First-principles data

At the DFT (r2SCAN) level, Eu2RhIrSn4 in Amm2 shows a convex hull distance ΔE_hull of 2 meV per atom, an E_coh per atom of 4.43 eV/atom, a N(E_F) of 0.57 per eV per atom, a band-structure Sommerfeld coefficient γ_band of 10.72 mJ/(mol K²), a ρ of 9.62 g/cm³ and a ΔE_f with SOC of -0.687 eV/atom.

At the DFT (r2SCAN) level, MnFe3Al2 in Cmmm shows a convex hull distance ΔE_hull of 66 meV per atom, an E_coh per atom of 4.23 eV/atom, a N(E_F) of 0.47 per eV per atom, a band-structure Sommerfeld coefficient γ_band of 6.66 mJ/(mol K²) and a ρ of 6.04 g/cm³.

At the DFT (r2SCAN) level, Sr2ZnSn2 in C2/m shows a convex hull distance ΔE_hull of 41 meV per atom, an E_coh per atom of 2.97 eV/atom, a N(E_F) of 0.10 per eV per atom, a band-structure Sommerfeld coefficient γ_band of 1.15 mJ/(mol K²), a ρ of 5.34 g/cm³ and a ΔE_f with SOC of -0.650 eV/atom.

According to DFT (r2SCAN), MoSi2-type Hf2Cu in I4/mmm has a convex hull distance ΔE_hull of 0.0 meV per atom, an E_coh per atom of 5.69 eV/atom, a N(E_F) of 0.47 per eV per atom, a band-structure Sommerfeld coefficient γ_band of 3.33 mJ/(mol K²), a ρ of 12.56 g/cm³ and a ΔE_f with SOC of -0.158 eV/atom.

At the r2SCAN+rVV10 level, Y2ScIn3Te6 in C2/m shows a convex hull distance ΔE_hull of 24 meV per atom, an E_coh per atom of 4.08 eV/atom, a N(E_F) of 0.05 per eV per atom, a band-structure Sommerfeld coefficient γ_band of 1.3 mJ/(mol K²), a ρ of 5.72 g/cm³ and a ΔE_f with SOC of -1.077 eV/atom.

According to DFT (r2SCAN), ScRh4Sn6 in I-42m has a convex hull distance ΔE_hull of 50 meV per atom, an E_coh per atom of 4.66 eV/atom, a N(E_F) of 0.47 per eV per atom, a band-structure Sommerfeld coefficient γ_band of 12.3 mJ/(mol K²), a ρ of 8.50 g/cm³ and a ΔE_f with SOC of -0.529 eV/atom.

According to DFT (r2SCAN), MoCrRh6 in P4/mmm has a convex hull distance ΔE_hull of 14 meV per atom, an E_coh per atom of 5.41 eV/atom, a N(E_F) of 0.84 per eV per atom, a band-structure Sommerfeld coefficient γ_band of 15.76 mJ/(mol K²) and a ρ of 11.49 g/cm³.

According to DFT (r2SCAN), Sc5Co2Rh in I4/mcm has a convex hull distance ΔE_hull of 53 meV per atom, an E_coh per atom of 4.76 eV/atom, a N(E_F) of 0.70 per eV per atom, a band-structure Sommerfeld coefficient γ_band of 13.12 mJ/(mol K²) and a ρ of 5.02 g/cm³.

At the DFT (r2SCAN) level, Sc5MgRh6 in Immm shows a convex hull distance ΔE_hull of 0.0 meV per atom, an E_coh per atom of 5.55 eV/atom, a N(E_F) of 0.26 per eV per atom, a band-structure Sommerfeld coefficient γ_band of 7.3 mJ/(mol K²) and a ρ of 7.40 g/cm³.

According to DFT (r2SCAN), NiPt3Ge2 in Ibam has a convex hull distance ΔE_hull of 64 meV per atom, an E_coh per atom of 5.24 eV/atom, a N(E_F) of 0.19 per eV per atom, a band-structure Sommerfeld coefficient γ_band of 2.70 mJ/(mol K²), a ρ of 14.77 g/cm³ and a ΔE_f with SOC of -0.298 eV/atom.

At the DFT (r2SCAN) level, Sr2Pt5Cu5 in Pmmm shows a convex hull distance ΔE_hull of 0.0 meV per atom, an E_coh per atom of 4.82 eV/atom, a N(E_F) of 0.34 per eV per atom, a band-structure Sommerfeld coefficient γ_band of 9.5 mJ/(mol K²), a ρ of 11.94 g/cm³ and a ΔE_f with SOC of -0.516 eV/atom.

According to DFT (r2SCAN), Nb6Ni16Si7 G phase has a convex hull distance ΔE_hull of 0.0 meV per atom, an E_coh per atom of 5.64 eV/atom, a N(E_F) of 0.63 per eV per atom, a band-structure Sommerfeld coefficient γ_band of 43.2 mJ/(mol K²) and a ρ of 8.07 g/cm³.

According to r2SCAN+U, NiIrO4 in I41md has a convex hull distance ΔE_hull of 14 meV per atom, a N(E_F) of 0.37 per eV per atom, a band-structure Sommerfeld coefficient γ_band of 5.22 mJ/(mol K²), a ρ of 8.63 g/cm³ and a ΔE_f with SOC of -1.005 eV/atom.

According to DFT (r2SCAN), La3Ir8In in R3m has a convex hull distance ΔE_hull of 53 meV per atom, an E_coh per atom of 6.50 eV/atom, a N(E_F) of 1.17 per eV per atom, a band-structure Sommerfeld coefficient γ_band of 33.0 mJ/(mol K²), a ρ of 15.36 g/cm³ and a ΔE_f with SOC of -0.576 eV/atom.

According to DFT (r2SCAN), Au2In2Bi in Cmc21 has a convex hull distance ΔE_hull of 87 meV per atom, an E_coh per atom of 2.92 eV/atom, a N(E_F) of 0.34 per eV per atom, a band-structure Sommerfeld coefficient γ_band of 3.95 mJ/(mol K²), a ρ of 11.66 g/cm³ and a ΔE_f with SOC of -0.127 eV/atom.

At the DFT (r2SCAN) level, Mg2IrZn3 in R-3m shows a convex hull distance ΔE_hull of 0.0 meV per atom, an E_coh per atom of 2.88 eV/atom, a N(E_F) of 0.34 per eV per atom, a band-structure Sommerfeld coefficient γ_band of 4.86 mJ/(mol K²), a ρ of 7.74 g/cm³ and a ΔE_f with SOC of -0.381 eV/atom.

According to DFT (r2SCAN), Sc2Pt2CuZn in Ibam has a convex hull distance ΔE_hull of 56 meV per atom, an E_coh per atom of 5.02 eV/atom, a N(E_F) of 0.51 per eV per atom, a band-structure Sommerfeld coefficient γ_band of 7.14 mJ/(mol K²), a ρ of 9.93 g/cm³ and a ΔE_f with SOC of -0.874 eV/atom.

According to DFT (r2SCAN), Zr3GeCN in P-3m1 has a convex hull distance ΔE_hull of 95 meV per atom, an E_coh per atom of 6.78 eV/atom, a N(E_F) of 0.32 per eV per atom, a band-structure Sommerfeld coefficient γ_band of 4.50 mJ/(mol K²) and a ρ of 6.89 g/cm³.

According to DFT (r2SCAN), Zr3Ta2C5 in R-3m has a convex hull distance ΔE_hull of 6 meV per atom, an E_coh per atom of 8.02 eV/atom, a N(E_F) of 0.24 per eV per atom, a band-structure Sommerfeld coefficient γ_band of 5.8 mJ/(mol K²), a ρ of 9.47 g/cm³ and a ΔE_f with SOC of -0.914 eV/atom.

According to DFT (r2SCAN), Ta2CrFe3 in R-3m has a convex hull distance ΔE_hull of 38 meV per atom, an E_coh per atom of 5.60 eV/atom, a N(E_F) of 0.74 per eV per atom, a band-structure Sommerfeld coefficient γ_band of 10.50 mJ/(mol K²), a ρ of 12.02 g/cm³ and a ΔE_f with SOC of -0.040 eV/atom.

At the DFT (r2SCAN) level, La6PtAu2N in P21/c shows a convex hull distance ΔE_hull of 54 meV per atom, an E_coh per atom of 5.01 eV/atom, a N(E_F) of 0.76 per eV per atom, a band-structure Sommerfeld coefficient γ_band of 17.8 mJ/(mol K²), a ρ of 8.39 g/cm³ and a ΔE_f with SOC of -0.921 eV/atom.

At the DFT (r2SCAN) level, Pt2Cu2Au in Cmmm shows a convex hull distance ΔE_hull of 103 meV per atom, an E_coh per atom of 4.56 eV/atom, a N(E_F) of 0.59 per eV per atom, a band-structure Sommerfeld coefficient γ_band of 6.95 mJ/(mol K²), a ρ of 16.31 g/cm³ and a ΔE_f with SOC of -0.041 eV/atom.

According to DFT (r2SCAN), TaFeRhGa in F-43m has a convex hull distance ΔE_hull of 37 meV per atom, an E_coh per atom of 5.65 eV/atom, a N(E_F) of 0.30 per eV per atom, a band-structure Sommerfeld coefficient γ_band of 2.88 mJ/(mol K²), a ρ of 12.06 g/cm³ and a ΔE_f with SOC of -0.430 eV/atom.

At the DFT (r2SCAN) level, Li3PaZr2S6 in C2/m shows a convex hull distance ΔE_hull of 31 meV per atom, an E_coh per atom of 5.09 eV/atom, a N(E_F) of 0.31 per eV per atom, a band-structure Sommerfeld coefficient γ_band of 8.6 mJ/(mol K²), a ρ of 4.66 g/cm³ and a ΔE_f with SOC of -1.737 eV/atom.